CrLuO4 (space group I41/amd, No. 141), ↑↓↑↓ spin stacking of (001) planes by optPBE-vdW (remark: doubtful: it includes the strain energy of another functional's geometry) => energy relative to the ferromagnetic start 34.42 meV per Cr atom